Computed values

Task: estimate the r²SCAN+rVV10 result for the (001) surface of Sc2(SeO3)(SeO4)(TeO3) (P21/c).
Answer: surface energy 0.56 J/m2

Task: estimate the DFT-r2SCAN result for SrCeNi2P2 (P-3m1).
Answer: magnetic polarization J 0.054 T and Fermi-level spin polarization 65 %

Q: What does r²SCAN+D4 give for Sb2Te2S (R-3m, #166)?
A: The E_exf is 16.0 meV/Å^2.

Q: What does DFT-r2SCAN give for In2PdMg (Cmcm, #63)?
A: The colour parameter L* is 84, the CIE a* is 0.00, the b* value is -2 and the chroma C* is 2.

Q: What does DFT-r2SCAN give for CaSc7O4 (R3m)?
A: The density is 3.62 g/cm^3, the energy relative to the most stable decomposition products is 156 meV/atom, the energy of cohesion is 5.47 eV per atom and the DOS at the Fermi level is 0.47 per eV per atom.

Task: estimate the HSE06 + spin-orbit coupling result for electrons in Ba3SiO (Pnma).
Answer: peak relaxation-time-normalized power factor at 300 K with S at least 100 μV K⁻¹ in absolute value 2.8 ×10¹⁰ W/(m K² s) and peak relaxation-time-normalized power factor at 600 K with S at least 100 μV K⁻¹ in absolute value 15 ×10¹⁰ W/(m K² s)

Q: What does DFT-r2SCAN give for ReMoScC3 (P63mc, #186)?
A: The magnetization M is 0.00 μB/atom.

Task: estimate the DFT-PBEsol result for a (100)-oriented Ga2In3Sb5 surface (I-4m2, #119) (slab thickness = 9.0 Å).
Answer: CBM depth below vacuum 4.07 eV

Task: estimate the DFT-r2SCAN result for In3AgLa4 (P4/mmm, #123).
Answer: DOS at the Fermi level 0.71 per eV per atom

Task: estimate the r²SCAN+rVV10 result for Pna21 MgGeN2(010) on Pnma NdRhO3(100).
Answer: interfacial work of separation 2.01 J/m2, shortest interfacial contact distance 1.83 angstrom and interface dipole potential step ΔV 0.471 eV

Q: What does DFT-r2SCAN give for CdZn3O2S2 (C2, #5) ((001) plane strained biaxially by +2%) (remark: without LO-TO splitting)?
A: The highest Γ-point phonon frequency is 457 1/cm.

Task: estimate the DFT-r2SCAN result for Pb on N-terminated diamond (110).
Answer: interfacial energy γ 6.02 J/m2

Q: What does DFT-r2SCAN give for Ni6MoSb (Pmm2, #25)?
A: The interband part of Im ε(ω) at a photon energy of 0.5 eV is 65, the interband part of Im ε(ω) at a photon energy of 0.75 eV is 54, the interband part of Im ε(ω) at a photon energy of 1 eV is 43, the interband part of Im ε(ω) at a photon energy of 1.25 eV is 41, the interband part of Im ε(ω) at a photon energy of 1.5 eV is 44 and the interband part of Im ε(ω) at a photon energy of 2 eV is 35.

Task: estimate the SevenNet-0 (machine-learned potential) result for Zn2CdBeO4 (R3m, #160) (remark: doubtful: the cell is unstable against strain in DFT).
Answer: second-order elastic constant C11 19.26 GPa, second-order elastic constant C12 225.6 GPa, second-order elastic constant C13 99.86 GPa, second-order elastic constant C33 284.5 GPa and second-order elastic constant C44 21.68 GPa

Task: estimate the r²SCAN+rVV10 result for InAg2Se3 (Cc, #9).
Answer: modulus of elasticity in shear 7.8 GPa, tensile modulus 22.4 GPa, Poisson's ratio ν 0.43, density 5.86 g/cm^3, inverse volume compressibility 55.6 GPa and Ranganathan–Ostoja-Starzewski anisotropy index 3.0

Task: estimate the DFT-r2SCAN result for Ga2Zn5Mn4 (P2/m, #10).
Answer: heat of formation -0.09 eV per atom

Task: estimate the PBEsol+DMFT at 600 K with a fixed double counting result for Co9MnZr2Lu4Si2 (P-3m1, #164) (double counting: fixed, bands: pbesol, kelvin: 600).
Answer: magnetic-ion contribution to the states at the poorer edge of the DMFT gap (0 if there is no gap or a wide band sets it) 0.00 %

Task: estimate the DFT-r2SCAN result for Ti2CBi (P63/mmc, #194).
Answer: hyperbolic bandwidth 0.00 eV and interband ε2 averaged over 800–2500 nm 31

Task: estimate the DFT-r2SCAN result for K2F13 (P-1, #2).
Answer: conduction-band effective mass 43.00 m₀

Q: What does DFT (LDA) give for Ir6CrHf (P4/mmm, #123) (remark: without LO-TO splitting)?
A: The highest Γ-point phonon frequency is 212 1/cm.

Task: estimate the r²SCAN+rVV10 result for NpBr3F (Ima2).
Answer: effective density of states in the valence band at 300 K 2e+20 cm⁻³, separation of the two highest valence bands in the VBM spin channel 0.06 eV and energy distance to the opposite-spin VBM 0.39 eV

Task: estimate the r²SCAN+rVV10 with HSE06 band edges result for H vacancy in C8H6Cl2O4 (Pnma) (site 8d at 0.05 0.53 0.73, in equilibrium with the phases into which the crystal would decompose) (remark: further charges may be stable).
Answer: charge-state +1 formation energy (EF at the VB maximum) 0.61 eV, charge-state 0 formation energy (EF at the VB maximum) -0.05 eV and charge-state -1 formation energy (EF at the VB maximum) 2.44 eV

Q: What does DFT-r2SCAN give for NiSr2H4 (Pmmn, #59)?
A: The abs(CQ) for Ni is 3.61 MHz and the highest Ni NQR frequency is 2.07 MHz.

Q: What does DFT-r2SCAN give for HgZn3SeTe3 (Pmm2)?
A: The volume is 28.5 A^3/atom.

Task: estimate the BEEF-vdW result for Co4Si (I4/m) (-1.5% uniaxial strain along [001]).
Answer: magnetization M 0.96 μB/atom

Task: estimate the DFT-HSE06 result for Os2NiCsO8 (P-1, #2).
Answer: calculated bandgap Eg for a single spin orientation 3.91 eV

Q: What does DFT-r2SCAN give for GaZnMg2Sr (I4mm, #107)?
A: The density is 3.740 g/cm^3, the average nearest-neighbour interatomic distance is 2.809 angstrom, the a is 4.544 angstrom, the c-axis length is 11.67 angstrom and the mean distance between the zinc site and the 5 closest atoms is 2.767 angstrom.

Task: estimate the DFT-r2SCAN result for Ti4Mo2Si5 (Ibam).
Answer: Mo-site Vzz -7.36 ×10²¹ V/m², EFG asymmetry parameter η at the Mo site 0.91, abs(CQ) for Mo 3.91 MHz and highest Mo NQR frequency 1.05 MHz

Task: estimate the DFT-r2SCAN result for a (110)-oriented fluorite-type cobalt disilicide surface (half a plane of CoSi2 termination above CoSi2).
Answer: vacuum work function 5.00 eV
In experiments on CoSi2 (Fm-3m), the work function is 4.4 eV.

Q: What does DFT-HSE06 give for Br_O in TiO2 glass (mean across sites) (remark: this method failed its lab check; a learned potential made the glass; the carrier often lies away from the defect)?
A: The acceptor ionization energy (0/-1) is 3.48 eV, the (0/-1) charge transition level below the CBM is 0.76 eV, the (+1/-1) charge transition level above the VBM is 3.48 eV and the (+1/-1) charge transition level below the CBM is 0.76 eV.

Q: What does r²SCAN+rVV10 give for a (0001)-oriented Sn3Se4 surface (R-3m, #166) (Se termination above Sn)?
A: The vacuum work function is 5.27 eV.

Q: What does DFT-r2SCAN give for AgRb2CsF4 (Cmcm, #63)?
A: The energy above the convex hull is 44 meV/atom, the energy of cohesion is 3.48 eV per atom and the density is 4.48 g/cm^3.